Crystal & Space group & Method & Remark & Formation energy [eV per atom] \\
\hline
monoclinic F$_8$In$_2$Ta & C2/m & rVV10 & - & -2.7 \\
CGeSi6 & R3m & LAK & doubtful: it includes the strain energy of another functional's geometry & 0.2 \\
hexagonal Ca$_5$P$_{12}$Rh$_{19}$ & P-62m & DFT (r2SCAN) & - & -1.0 \\
orthorhombic Al$_2$GaGeRhSc$_3$Sn & Ima2 & DFT (r2SCAN) & - & -0.8 \\
triclinic Cl$_9$K$_2$Ti$_3$ & P-1 & r²SCAN+U+rVV10 & - & -1.9 \\
Fr2RbAmCl6 & Fm-3m & r²SCAN+rVV10 & - & -2.3 \\
orthorhombic ordered Hf$_{0.5}$Zr$_{1.5}$N & Amm2 & DFT (PBEsol) & - & -1.4 \\
triclinic F$_6$MgO$_2$V$_2$ & P1 & r²SCAN+U & - & -3.0 \\
orthorhombic BrCrSe & Pmmn & r²SCAN+rVV10 & - & -0.9 \\
cubic AlHfIrSr & F-43m & hybrid DFT (HSE06) & - & -0.2 \\
orthorhombic N$_4$TiZr$_2$ & Pnma & DFT (r2SCAN) & - & -1.7 \\
tetragonal Fe$_4$MnV$_5$ & P4/mmm & DFT (r2SCAN) & doubtful & -0.1 \\